First-principles data

| crystal | symmetry | system | method | remark | formation energy from the elements [eV/atom] | lab value |
|---|---|---|---|---|---|---|
| InZn5Te | P4/mmm | - | HSE06 | - | 0.07 | - |
| NaLa2OsO6 | P21/c | - | r2SCAN | - | -2.67 | - |
| CaYPt4In2 | P-6m2 | - | PBEsol | - | -0.83 | - |
| Ti2GeO2 | Pmmn | - | r2SCAN | - | -2.22 | - |
| Sn2Ni2Y | P4/nmm | - | r2SCAN | - | -0.50 | - |
| Ca6RhAu5 | Immm | - | r2SCAN | - | -0.73 | - |
| Mo2WTaAs4 | Amm2 | - | WC | doubtful: it includes the strain energy of another functional's geometry | -0.19 | - |
| β-MgMoO4 | C2/m | - | PBE | - | -2.32 | formation enthalpy -329.9 kcal/mol (298 K) |
| Pb2VO2(SeO3)2Cl | P21 | - | LAK | - | -1.56 | - |
| SrRb2GeBr6 | P21/c | - | r2SCAN+rVV10 | - | -1.69 | - |
| Cd2Ca3P4 | C2/m | - | rVV10 | doubtful: it includes the strain energy of another functional's geometry | -0.78 | - |
| Sr2BiAsO2Te3 | Cm | - | HSE06 | - | -1.40 | - |
| PaMn2BiO8 | I-4m2 | - | r2SCAN+U | - | -2.18 | - |
| TaTi3Se8 | P-3m1 | - | MS-B86bl | doubtful: it includes the strain energy of another functional's geometry | -1.00 | - |
| AgCu4La2Ge3 | P-4m2 | - | r2SCAN | - | -0.48 | - |
| Y5Ru2In | I4/mcm | - | r2SCAN | - | -0.42 | - |
| Cr2GaO6 | P42/mnm | - | r2SCAN+U | - | -1.90 | - |
| ZrBa2K2Sb2Te2 | P21/c | - | r2SCAN | - | -1.18 | - |
| GaKCsCl5 | Imm2 | - | r2SCAN | - | -1.83 | - |
| GeSi3C3Sn | Pm | - | rSCAN | doubtful: it includes the strain energy of another functional's geometry | 0.24 | - |
| PdCrMo2N | P4/mmm | - | LDA | - | -0.34 | - |
| PtRh3Co4 | Fmm2 | - | r2SCAN | - | -0.02 | - |
| ordered W0.5Mo0.5S2 | - | two-dimensional crystal | PBEsol | - | -0.95 | - |
| ordered Mg0.75Zn0.25S | R-3m | - | PBEsol | - | -1.25 | - |
| Mn9Nb2Ta | R-3m | - | r2SCAN | - | 0.09 | - |
| IrRh3Sr2As4 | P-4m2 | - | r2SCAN | - | -0.80 | - |
| WRuO4 | I41md | - | r2SCAN | - | -1.78 | - |
| Y4HfZrZn6 | C2/m | - | optB86b-vdW | doubtful: it includes the strain energy of another functional's geometry | -0.29 | - |
| Zn2SrF6 | C2/m | - | PBEsol+D3(BJ) | doubtful: it includes the strain energy of another functional's geometry | -2.83 | - |
| NbTa2N | P4/nmm | - | r2SCAN | - | -0.64 | - |
| AuAgF4 | Immm | - | r2SCAN+rVV10 | - | -1.16 | - |
| C2H7FeO8P | P21/c | - | r2SCAN+U+rVV10 | - | -1.27 | - |